Simulation summary

When orthorhombic LaBi2 in Cmmm, no. 65 is calculated with r²SCAN (remark: doubtful: it includes the strain energy of another functional's geometry), the heat of formation is -0.8 eV/atom.
We ran r²SCAN on orthorhombic Ca4PdGe3 in Pmm2, no. 25 and found that its average volume per atom is 25 Å3/atom.
When rhombohedral C12H30IN6NaO6 in R-3, no. 148 is calculated with r2SCAN+rVV10, the O NQCC (absolute value) is 9.59 MHz, the highest NQR transition frequency for O is 2.58 MHz, the principal EFG component Vzz at the N site is -8.15 ×10²¹ V/m², the N-site field-gradient asymmetry parameter is 0.21, the N NQCC (absolute value) is 4.03 MHz and the highest NQR transition frequency for N is 3.23 MHz.
When the Al_Ge defect in monoclinic TlAlGeS3 in P2_1/m, no. 11 (in the growth environment that most promotes this defect) is calculated with r2SCAN with HSE06 band edges (remark: further charges may be stable), the formation energy at the VBM for charge state +1 is 0.69 eV, the formation energy at the VBM for charge state 0 is 1.22 eV and the formation energy at the VBM for charge state -1 is 1.70 eV.
We ran HSE06 on rhombohedral Ti2(PO4)3 in R-3c, no. 167 and found that its heat of formation is -2.5 eV/atom.
When Rb3SiH7 in P4/mbm is calculated with PBEsol, the heat of formation is -0.2 eV/atom.
When trigonal Cs3NaMoWO8 in P3m1, no. 156 is calculated with r²SCAN, the wavenumber of the lowest-lying optical phonon at the Brillouin zone centre (negative if imaginary) is 34.05 1/cm, the direction-averaged optical dielectric constant is 2.723, the directionally averaged long-wavelength refractive index is 1.650 and the birefringence Δn (ne − no) is 0.032.
We ran HSE06 on orthorhombic K2PdBr2Cl2 in Cmmm, no. 65 and found that its calculated E_gap is 2.5 eV.